With r²SCAN+rVV10, we obtain for Fe₃C (010) deposited on tetragonal GeO₂ (101) (remark: this method failed a lab check: work of separation) a work of separation per unit area of 3.13 J/m². Calculations on NiAl (110) deposited on BaPd (010) with r²SCAN+rVV10 yield a work of separation per unit area of 1.16 J/m², a shortest interfacial contact distance of 3.20 Å and a contact potential difference Φ(NiAl) − Φ(BaPd) of 2.68 eV. With r²SCAN+rVV10, we obtain for P63/mmc LaSeF(0001) on R-3m GeSb2Te4(0001) a work of separation per unit area of 0.24 J/m², a shortest interfacial contact distance of 3.20 Å and an interface dipole Δ of 0.02 eV. Calculations on Pnnm NiSb2(110) on F-43m VFeSb(110) with r²SCAN+rVV10 (remark: this method failed a lab check: work of separation) yield a work of separation per unit area of 2.24 J/m². With r²SCAN+rVV10, we obtain for NiB (111) deposited on hexagonal La (0001) a work of separation per unit area of 3.10 J/m², a shortest interfacial contact distance of 2.74 Å and a contact potential difference Φ(NiB) − Φ(La) of 1.94 eV. Calculations on Y (0001) on YOF (0001) (rhombohedral oxyfluoride structure) with r²SCAN+rVV10 (remark: this method failed a lab check: a work of adhesion's change between two substrates) yield an interface separation energy of 0.84 J/m², a work of adhesion (capped at twice the metal surface energy) of 0.84 J/m² and a wetting angle of 108 °. With r²SCAN+rVV10, we obtain for SrO (100) deposited on InSb (110) a work of separation per unit area of 0.416 J/m², a shortest interfacial contact distance of 2.18 Å and an interface dipole Δ of -2.02 eV. Calculations on F-43m GaSb(110) on Fm-3m Li2Se(110) with r²SCAN+rVV10 yield a work of separation per unit area of 0.847 J/m², a shortest interfacial contact distance of 2.60 Å and an interface dipole Δ of 1.12 eV. Calculations on AlAs (100) deposited on BiSe₂ (100) with r²SCAN+rVV10 yield a work of separation per unit area of 1.57 J/m² and a shortest interfacial contact distance of 2.42 Å. Calculations on Pnma Sb2Se3(101) on Fm-3m CdF2(110) with r²SCAN+rVV10 yield a work of separation per unit area of 0.41 J/m², a shortest interfacial contact distance of 2.50 Å and an interface dipole Δ of 0.14 eV. With r²SCAN+rVV10, we obtain for RbI (100) deposited on SrO (100) a work of separation per unit area of 0.267 J/m², a shortest interfacial contact distance of 3.30 Å and an interface dipole Δ of 0.133 eV. With r²SCAN+rVV10, we obtain for P63/mmc AuSn(10-11) on Fm-3m Cu(100), fit 3 a work of separation per unit area of 2.33 J/m², a shortest interfacial contact distance of 2.56 Å and a contact potential difference Φ(AuSn) − Φ(Cu) of -0.110 eV. With r²SCAN+rVV10, we obtain for I41/amd Mo2N(001) on P63/mmc BN(0001) (remark: this method failed a lab check: work of separation) a work of separation per unit area of 0.709 J/m². With r²SCAN+rVV10, we obtain for Cu₃Al (100) deposited on PbSe (111) (remark: this method failed a lab check: work of separation) a work of separation per unit area of 0.562 J/m². With r²SCAN+rVV10, we obtain for CaF₂ (110) deposited on tetragonal PbTiO₃ (100) a work of separation per unit area of 1.36 J/m², a shortest interfacial contact distance of 2.07 Å and an interface dipole Δ of -1.04 eV. With r²SCAN+rVV10, we obtain for I41/amd ZrSiO4(100) on I4/mmm Bi2O2Te(101) a work of separation per unit area of 0.56 J/m², a shortest interfacial contact distance of 1.99 Å and an interface dipole Δ of 1.38 eV. With r²SCAN+rVV10, we obtain for Sn(100) on NbSi2(0001) (C40 structure) an interface separation energy of 1.89 J/m², a work of adhesion (capped at twice the metal surface energy) of 1.19 J/m², a wetting angle of 0 ° and an equilibrium interface separation d_eq of 2.48 Å. Calculations on CaCN₂ (112̄0) deposited on YOF (0001) with r²SCAN+rVV10 yield a work of separation per unit area of 0.58 J/m², a shortest interfacial contact distance of 2.24 Å and an interface dipole Δ of -0.50 eV. With r²SCAN+rVV10, we obtain for Fm-3m Li2S(111) on Fm-3m LiCl(100) a work of separation per unit area of 0.389 J/m², a shortest interfacial contact distance of 2.43 Å and an interface dipole Δ of -0.701 eV. Calculations on Cmcm Fe3Al2Si4(010) on P6/mmm NbB2(10-11) with r²SCAN+rVV10 yield a work of separation per unit area of 2.47 J/m², a shortest interfacial contact distance of 2.03 Å and a contact potential difference Φ(Fe₃Al₂Si₄) − Φ(NbB₂) of -0.65 eV. With r²SCAN+rVV10, we obtain for Ag(111) on N-ended Ta2N(−12−11) (ε-Fe2N structure) an interface separation energy of 2.01 J/m², a work of adhesion (capped at twice the metal surface energy) of 2.01 J/m², a wetting angle of 51 ° and an equilibrium interface separation d_eq of 1.74 Å. With r²SCAN+rVV10, we obtain for SrO (100) deposited on KHoS₂ (101̄1) a work of separation per unit area of 0.343 J/m², a shortest interfacial contact distance of 2.56 Å and an interface dipole Δ of 0.355 eV. With r²SCAN+rVV10, we obtain for Fm-3m Ba2MgWO6(110) on F-43m SiGe(110) a work of separation per unit area of 1.38 J/m², a shortest interfacial contact distance of 1.73 Å and an interface dipole Δ of -1.98 eV. Calculations on AlP (110) deposited on GaP (110) with r²SCAN+rVV10 yield a work of separation per unit interface area of 2.22 J/m², a shortest interfacial contact distance of 2.35 Å and an interface dipole Δ of -0.15 eV. Calculations on Ta (110) deposited on Cs (110), coincidence cell 2 with r²SCAN+rVV10 yield a work of separation per unit area of 1.04 J/m², a shortest interfacial contact distance of 3.56 Å and a contact potential difference Φ(Ta) − Φ(Cs) of 2.95 eV. Calculations on GeSb₂Te₄ (0001) deposited on Ag₂BaSnSe₄ (010) with r²SCAN+rVV10 yield a work of separation per unit area of 0.24 J/m², a shortest interfacial contact distance of 3.55 Å and an interface dipole Δ of -0.17 eV. With r²SCAN+rVV10, we obtain for c-BN (110) deposited on MgF₂ (110), coincidence cell 2 a work of separation per unit area of 0.484 J/m², a shortest interfacial contact distance of 1.46 Å and an interface dipole Δ of 0.423 eV. With r²SCAN+rVV10, we obtain for Zr₅Ge₃ (101̄0) deposited on Co₂MnGe (110) a work of separation per unit area of 3.64 J/m², a shortest interfacial contact distance of 2.48 Å and a contact potential difference Φ(Zr₅Ge₃) − Φ(Co₂MnGe) of -1.14 eV. Calculations on MnIr (112) deposited on PtO₂ (010) with r²SCAN+rVV10 (remark: this method failed a lab check: work of separation) yield a work of separation per unit area of 3.57 J/m². Calculations on Cd(0001) on BaWO4(001) (scheelite structure) with r²SCAN+rVV10 (remark: this method failed a lab check: a work of adhesion's change between two substrates) yield an interface separation energy of 0.38 J/m², a work of adhesion (capped at twice the metal surface energy) of 0.38 J/m² and a wetting angle of 101 °. With r²SCAN+rVV10, we obtain for InTaO₄ (110) deposited on MgTiO₃ (101̄4) a work of separation per unit area of 1.75 J/m², a shortest interfacial contact distance of 1.98 Å and an interface dipole Δ of 0.385 eV. With r²SCAN+rVV10, we obtain for ZnTe (110) deposited on RbLuSe₂ (101̄4) a work of separation per unit area of 0.38 J/m², a shortest interfacial contact distance of 2.49 Å and an interface dipole Δ of 0.97 eV.